{"formula": "BaSrSn2N4", "sg": "I-4", "xc": "rev-vdW-DF2", "remark": "doubtful: the cell and its end members may not have kept one structure", "formation energy referenced to the I-42d phases of BaSnN2 and SrSnN2 [meV/atom]": 10.78}